Simulation summary

## orthorhombic VY$_3$O$_6$ (Cmc2$_1$), element: O
harmonic phonons in HSE06 (with PBEsol+U's Born charges) results
lowest optical phonon at Γ (negative if imaginary) by HSE06: 91 cm⁻¹
highest phonon at Γ without the LO shift by HSE06: 685 cm⁻¹
lowest phonon among the waves that double the cell (negative if imaginary) by HSE06: 49 cm⁻¹
most imaginary phonon (negative, or 0 if there is none) by HSE06: 0 cm⁻¹
top of the phonon spectrum by HSE06: 700 cm⁻¹
mean phonon frequency by HSE06: 331 cm⁻¹